Computed values

| Compound | Functional | Work of separation [J/m²] | Shortest distance across [Å] | Interface dipole [eV] |
|---|---|---|---|---|
| cubic AgBr(100)/cubic CaSe(100) junction | r2SCAN+rVV10 | 1.01 | 2.67 | 0.991 |
| tetragonal AgYTe2(100)/M'-GdTaO4(11-1) junction | r2SCAN+rVV10 | 0.50 | 2.12 | 0.80 |